Simulation summary

La₄N₃S [R3̄m, #166] was studied in r2SCAN, where its CIELAB lightness L* equals 52, its a* (CIELAB colour) equals -7, its CIE 1976 b* coordinate equals -8 and its CIELAB chroma C* equals 11.
Within r²SCAN+rVV10, BaSr5Bi4 [C2/m] is found to have a CIELAB lightness L* of 67, an a* (CIELAB colour) of -2, a CIE 1976 b* coordinate of -1 and a CIELAB chroma C* of 2.
Within r2SCAN, Mg₆Ir₇Al₁₆ [Fm3̄m, #225] is found to have a CIELAB lightness L* of 77, an a* (CIELAB colour) of -3, a CIE 1976 b* coordinate of 9 and a CIELAB chroma C* of 9.
BaRhGe [P2₁/c, #14] was studied in r2SCAN, where its CIELAB lightness L* equals 71, its a* (CIELAB colour) equals 3, its CIE 1976 b* coordinate equals -1 and its CIELAB chroma C* equals 3.
CaCuSn₂ [Cmcm, #63] was studied in r2SCAN, where its CIELAB lightness L* equals 77, its a* (CIELAB colour) equals 0.00, its CIE 1976 b* coordinate equals 1 and its CIELAB chroma C* equals 1.
ScRuIrGa [F-43m] was studied in r2SCAN, where its CIELAB lightness L* equals 75, its a* (CIELAB colour) equals -5, its CIE 1976 b* coordinate equals 15 and its CIELAB chroma C* equals 16.
Within r²SCAN+U, CsV3F9 [P6/mmm] is found to have a CIELAB lightness L* of 22, an a* (CIELAB colour) of -1, a CIE 1976 b* coordinate of -5 and a CIELAB chroma C* of 5.
Sr₆Bi₂ON [Fm3̄m, #225] was studied in r²SCAN+rVV10, where its CIELAB lightness L* equals 55, its a* (CIELAB colour) equals -4, its CIE 1976 b* coordinate equals -14 and its CIELAB chroma C* equals 14.
Y₄PSeS₂ [P2/m, #10] was studied in r2SCAN, where its CIELAB lightness L* equals 65, its a* (CIELAB colour) equals 30, its CIE 1976 b* coordinate equals 42 and its CIELAB chroma C* equals 52.
Within r2SCAN, Ta₂Ni₃Ir₃ [Pmmm, #47] is found to have a CIELAB lightness L* of 82, an a* (CIELAB colour) of 0.00, a CIE 1976 b* coordinate of 0.00 and a CIELAB chroma C* of 0.00.
Pd₆SnAs [P4/mmm, #123] was studied in r2SCAN, where its CIELAB lightness L* equals 85, its a* (CIELAB colour) equals 1, its CIE 1976 b* coordinate equals 0.00 and its CIELAB chroma C* equals 1.
SrAu3In3 [Pmmn] was studied in r2SCAN, where its CIELAB lightness L* equals 82, its a* (CIELAB colour) equals 6, its CIE 1976 b* coordinate equals 0.00 and its CIELAB chroma C* equals 6.
CaPdAg₄ [F4̄3m, #216] was studied in r2SCAN, where its CIELAB lightness L* equals 82, its a* (CIELAB colour) equals 0.00, its CIE 1976 b* coordinate equals 12 and its CIELAB chroma C* equals 12.
Ir2GeSi [P21/c] was studied in r2SCAN, where its CIELAB lightness L* equals 69, its a* (CIELAB colour) equals -1, its CIE 1976 b* coordinate equals -4 and its CIELAB chroma C* equals 4.
Within r2SCAN, Ti₃CPN [P3̄m1, #164] is found to have a CIELAB lightness L* of 78, an a* (CIELAB colour) of -1, a CIE 1976 b* coordinate of 4 and a CIELAB chroma C* of 4.
K₈SrTe₆ [I4̄2m, #121] was studied in r²SCAN+rVV10, where its CIELAB lightness L* equals 39, its a* (CIELAB colour) equals 3, its CIE 1976 b* coordinate equals -9 and its CIELAB chroma C* equals 9.
Within r2SCAN, BaAu₂Ga [Pmmn, #59] is found to have a CIELAB lightness L* of 80, an a* (CIELAB colour) of -2, a CIE 1976 b* coordinate of 6 and a CIELAB chroma C* of 6.
Within r2SCAN, TaNbNiRh [P4mm] is found to have a CIELAB lightness L* of 80, an a* (CIELAB colour) of -2, a CIE 1976 b* coordinate of -1 and a CIELAB chroma C* of 2.
Within r2SCAN, A15 Fe [Pm-3n] is found to have a CIELAB lightness L* of 81, an a* (CIELAB colour) of -3, a CIE 1976 b* coordinate of 5 and a CIELAB chroma C* of 6.
Within r2SCAN, Pd₈Si₂Se [C2/m, #12] is found to have a CIELAB lightness L* of 79, an a* (CIELAB colour) of 1, a CIE 1976 b* coordinate of 4 and a CIELAB chroma C* of 4.
Within r2SCAN, SrNi₂P [R3̄m, #166] is found to have a CIELAB lightness L* of 72, an a* (CIELAB colour) of 6, a CIE 1976 b* coordinate of 1 and a CIELAB chroma C* of 6.
Cu2Si [Cmcm] was studied in r2SCAN, where its CIELAB lightness L* equals 83, its a* (CIELAB colour) equals 0.00, its CIE 1976 b* coordinate equals 0.00 and its CIELAB chroma C* equals 0.00.
Within r2SCAN, Zn3Ga4Al [R-3m] is found to have a CIELAB lightness L* of 95, an a* (CIELAB colour) of 0.00, a CIE 1976 b* coordinate of -1 and a CIELAB chroma C* of 1.
A15 V3Ir [Pm-3n] was studied in r2SCAN, where its CIELAB lightness L* equals 85, its a* (CIELAB colour) equals 1, its CIE 1976 b* coordinate equals 2 and its CIELAB chroma C* equals 2.
La₂Pt₃Ge₄Si [P4̄m2, #115] was studied in r2SCAN, where its CIELAB lightness L* equals 78, its a* (CIELAB colour) equals 3, its CIE 1976 b* coordinate equals 2 and its CIELAB chroma C* equals 4.
Within r2SCAN, Pd₈Al₂Se [P4/mmm, #123] is found to have a CIELAB lightness L* of 84, an a* (CIELAB colour) of 0.00, a CIE 1976 b* coordinate of 4 and a CIELAB chroma C* of 4.
Within r2SCAN, Ca6Pt5Au [Immm] is found to have a CIELAB lightness L* of 87, an a* (CIELAB colour) of 0.00, a CIE 1976 b* coordinate of 9 and a CIELAB chroma C* of 9.
Within r2SCAN, Mn7SnN2 [P4/mmm] is found to have a CIELAB lightness L* of 73, an a* (CIELAB colour) of 2, a CIE 1976 b* coordinate of 3 and a CIELAB chroma C* of 4.
Within r2SCAN, Sc₄PTe₃ [Cmmm, #65] is found to have a CIELAB lightness L* of 61, an a* (CIELAB colour) of 2, a CIE 1976 b* coordinate of 4 and a CIELAB chroma C* of 4.
Y₂GaAlC [P4/mmm, #123] was studied in r2SCAN, where its CIELAB lightness L* equals 80, its a* (CIELAB colour) equals 3, its CIE 1976 b* coordinate equals 2 and its CIELAB chroma C* equals 4.
Within r2SCAN, Ta₂CrB₆ [P6/mmm, #191] is found to have a CIELAB lightness L* of 81, an a* (CIELAB colour) of 1, a CIE 1976 b* coordinate of 4 and a CIELAB chroma C* of 5.
Within r2SCAN, Ba₂MgAu₄Sn₃ [P4̄m2, #115] is found to have a CIELAB lightness L* of 80, an a* (CIELAB colour) of -3, a CIE 1976 b* coordinate of 6 and a CIELAB chroma C* of 6.